Simulation summary

Ta2MoAl7Co (Cm) by DFT (PBEsol) → formation energy per atom -0.24 eV/atom
CoCu₅ (P2/m) by optB86b-vdW (remark: doubtful: it includes the strain energy of another functional's geometry) → formation energy per atom 0.08 eV/atom
PtZnSn (F4̄3m) by r2SCAN meta-GGA → formation energy per atom -0.49 eV/atom
MgAl₂Te₄ (I4̄) by r2SCAN+rVV10 → formation energy per atom -0.69 eV/atom
Mg₄CdSb₁₀ (I4₁) by r2SCAN+rVV10 → formation energy per atom -0.20 eV/atom
TaIr₅ (C2/m) by r2SCAN meta-GGA → formation energy per atom -0.39 eV/atom
Mg3Sb2 (P-3m1) by revPBE → formation energy per atom -0.38 eV/atom [experiment: formation enthalpy -71.7 kcal/mol, or -0.622 eV/atom (298 K)]
La₈AuZn₂ (C2/m) by r2SCAN meta-GGA → formation energy per atom -0.28 eV/atom
CsRbCu₂Se₂ (P2₁/m) by r2SCAN+rVV10 → formation energy per atom -0.81 eV/atom
Hf₃ZrC (Pm3̄m) by SCAN → formation energy per atom -0.31 eV/atom
Cu₂B₂TeS₃ (C2) by r2SCAN meta-GGA → formation energy per atom -0.25 eV/atom
La₃AgZn₃ (Imm2) by r2SCAN meta-GGA → formation energy per atom -0.31 eV/atom
Al(NO₃)₃·6H₂O (C2/c) by r2SCAN+rVV10 → formation energy per atom -1.03 eV/atom [experiment: Al(NO3)3(H2O)6 (phase not stated): formation enthalpy -2850.5 kJ/mol (298.15 K)]
BaNbP₂O₈ (C2/m) by OFR2 (remark: doubtful: it includes the strain energy of another functional's geometry) → formation energy per atom -2.56 eV/atom
Ca₂GeO₄ (Fd3̄m) by r2SCAN+rVV10 → formation energy per atom -2.71 eV/atom
CeAgPa₂O₈ (F222) by r2SCAN meta-GGA → formation energy per atom -3.18 eV/atom